According to r2SCAN meta-GGA, triclinic La6CrGe2S14 (P1) has an avg. on-site spring constant k of La of 114 N/m, an avg. on-site spring constant k of Cr of 97 N/m, an avg. on-site spring constant k of Ge of 267 N/m and an avg. on-site spring constant k of S of 113 N/m. According to r2SCAN+rVV10, orthorhombic GaAlS3 (Cmc21) has an avg. on-site spring constant k of Ga of 205 N/m, an avg. on-site spring constant k of Al of 134 N/m and an avg. on-site spring constant k of S of 158 N/m. At the r2SCAN+rVV10 level, tetragonal Ag2CuTaTe4 (P-42m) shows an avg. on-site spring constant k of Ag of 73 N/m, an avg. on-site spring constant k of Cu of 89 N/m, an avg. on-site spring constant k of Ta of 255 N/m and an avg. on-site spring constant k of Te of 133 N/m. At the r2SCAN meta-GGA level, BeZnGe2As4 (I-42m) shows an avg. on-site spring constant k of Be of 131 N/m, an avg. on-site spring constant k of Zn of 122 N/m, an avg. on-site spring constant k of Ge of 182 N/m and an avg. on-site spring constant k of As of 176 N/m. At the r2SCAN+rVV10 level, monoclinic Sr2ZnBiN (P21/m) shows an avg. on-site spring constant k of Sr of 78 N/m, an avg. on-site spring constant k of Zn of 136 N/m, an avg. on-site spring constant k of Bi of 93 N/m and an avg. on-site spring constant k of N of 131 N/m. At the r2SCAN meta-GGA level, hexagonal YbAuSb (P63mc) shows an avg. on-site spring constant k of Yb of 67 N/m, an avg. on-site spring constant k of Au of 63 N/m and an avg. on-site spring constant k of Sb of 108 N/m. At the r2SCAN meta-GGA level, orthorhombic La2Cr3O12 (Fddd) shows an avg. on-site spring constant k of La of 175 N/m, an avg. on-site spring constant k of Cr of 1005 N/m and an avg. on-site spring constant k of O of 260 N/m. According to r2SCAN+U, MnPt3O6 (Cmmm) has an avg. on-site spring constant k of Mn of 102 N/m, an avg. on-site spring constant k of Pt of 577 N/m and an avg. on-site spring constant k of O of 275 N/m. At the r2SCAN+rVV10 level, monoclinic Ba2MgGa2As4 (C2/m) shows an avg. on-site spring constant k of Ba of 57 N/m, an avg. on-site spring constant k of Mg of 52 N/m, an avg. on-site spring constant k of Ga of 117 N/m and an avg. on-site spring constant k of As of 102 N/m. According to r2SCAN+U, rhombohedral Ca7NiIr2O12 (R32) has an avg. on-site spring constant k of Ca of 118 N/m, an avg. on-site spring constant k of Ni of 103 N/m, an avg. on-site spring constant k of Ir of 681 N/m and an avg. on-site spring constant k of O of 161 N/m. According to r2SCAN+U+rVV10, Cs2NaMoBr6 (Fm-3m) has an avg. on-site spring constant k of Cs of 19 N/m, an avg. on-site spring constant k of Na of 36 N/m, an avg. on-site spring constant k of Mo of 206 N/m and an avg. on-site spring constant k of Br of 58 N/m. According to r2SCAN meta-GGA, cubic BaZr3O4F6 (Fm-3m) has an avg. on-site spring constant k of Ba of 120 N/m, an avg. on-site spring constant k of Zr of 367 N/m, an avg. on-site spring constant k of O of 237 N/m and an avg. on-site spring constant k of F of 104 N/m. At the r2SCAN meta-GGA level, KSn2(PO4)3 (R-3) shows an avg. on-site spring constant k of K of 42 N/m, an avg. on-site spring constant k of Sn of 458 N/m, an avg. on-site spring constant k of P of 1027 N/m and an avg. on-site spring constant k of O of 363 N/m. According to r2SCAN meta-GGA, tetragonal CuMgO2 (I41/amd) has an avg. on-site spring constant k of Cu of 173 N/m, an avg. on-site spring constant k of Mg of 199 N/m and an avg. on-site spring constant k of O of 176 N/m. At the r2SCAN+U level, orthorhombic SnVO4 (Cmmm) shows an avg. on-site spring constant k of Sn of 416 N/m, an avg. on-site spring constant k of V of 319 N/m and an avg. on-site spring constant k of O of 231 N/m. At the r2SCAN+U level, monoclinic Ag2Ni3F8 (C2/m) shows an avg. on-site spring constant k of Ag of 59 N/m, an avg. on-site spring constant k of Ni of 238 N/m and an avg. on-site spring constant k of F of 111 N/m. According to r2SCAN+rVV10, orthorhombic rubidium tetrachlorocuprate(II) (Cmce) has an avg. on-site spring constant k of Rb of 30 N/m, an avg. on-site spring constant k of Cu of 111 N/m and an avg. on-site spring constant k of Cl of 58 N/m. At the r2SCAN meta-GGA level, rhombohedral Sc2SiS (R-3m) shows an avg. on-site spring constant k of Sc of 120 N/m, an avg. on-site spring constant k of Si of 150 N/m and an avg. on-site spring constant k of S of 116 N/m. At the r2SCAN meta-GGA level, half-Heusler lithium zinc arsenide (F-43m) shows an avg. on-site spring constant k of Li of 46 N/m, an avg. on-site spring constant k of Zn of 76 N/m and an avg. on-site spring constant k of As of 133 N/m. At the r2SCAN meta-GGA level, tetragonal YCo2Si2 (I4/mmm) shows an avg. on-site spring constant k of Y of 135 N/m, an avg. on-site spring constant k of Co of 222 N/m and an avg. on-site spring constant k of Si of 211 N/m. According to r2SCAN meta-GGA, hexagonal ScRu6P4 (P-6m2) has an avg. on-site spring constant k of Sc of 79 N/m, an avg. on-site spring constant k of Ru of 252 N/m and an avg. on-site spring constant k of P of 210 N/m. According to r2SCAN meta-GGA, tetragonal RhHg2 (P4/mmm) has an avg. on-site spring constant k of Rh of 148 N/m and an avg. on-site spring constant k of Hg of 107 N/m. According to r2SCAN meta-GGA, tetragonal CaAg2O4 (I41/a) has an avg. on-site spring constant k of Ag of 401 N/m, an avg. on-site spring constant k of Ca of 96 N/m and an avg. on-site spring constant k of O of 194 N/m. According to r2SCAN meta-GGA, trigonal BaPtGeO6 (P312) has an avg. on-site spring constant k of Ba of 72 N/m, an avg. on-site spring constant k of Pt of 750 N/m, an avg. on-site spring constant k of Ge of 321 N/m and an avg. on-site spring constant k of O of 214 N/m. At the r2SCAN+U level, orthorhombic LiBaMnO3 (Cmcm) shows an avg. on-site spring constant k of Li of 63 N/m, an avg. on-site spring constant k of Ba of 94 N/m, an avg. on-site spring constant k of Mn of 339 N/m and an avg. on-site spring constant k of O of 151 N/m. At the r2SCAN meta-GGA level, trigonal Th2N2S (P-3m1) shows an avg. on-site spring constant k of Th of 257 N/m, an avg. on-site spring constant k of N of 170 N/m and an avg. on-site spring constant k of S of 89 N/m. At the r2SCAN+rVV10 level, orthorhombic bismuthyl iodate (Pca21) shows an avg. on-site spring constant k of Bi of 164 N/m, an avg. on-site spring constant k of I of 562 N/m and an avg. on-site spring constant k of O of 176 N/m. According to r2SCAN meta-GGA, monoclinic Pb3TiO5 (P21) has an avg. on-site spring constant k of Pb of 133 N/m, an avg. on-site spring constant k of Ti of 536 N/m and an avg. on-site spring constant k of O of 160 N/m. According to r2SCAN meta-GGA, tetragonal Sr6(BP4O16)(PO4) (I-4c2) has an avg. on-site spring constant k of Sr of 110 N/m, an avg. on-site spring constant k of B of 538 N/m, an avg. on-site spring constant k of P of 1029 N/m and an avg. on-site spring constant k of O of 348 N/m. According to r2SCAN+U, monoclinic PbFeP2O7 (P21/c) has an avg. on-site spring constant k of Pb of 81 N/m, an avg. on-site spring constant k of Fe of 163 N/m, an avg. on-site spring constant k of P of 991 N/m and an avg. on-site spring constant k of O of 342 N/m. According to r2SCAN meta-GGA, monazite-type lanthanum orthoarsenate has an avg. on-site spring constant k of La of 170 N/m, an avg. on-site spring constant k of As of 796 N/m and an avg. on-site spring constant k of O of 250 N/m. According to r2SCAN+rVV10, monoclinic PtSe4 (P21/c) has an avg. on-site spring constant k of Pt of 250 N/m and an avg. on-site spring constant k of Se of 133 N/m.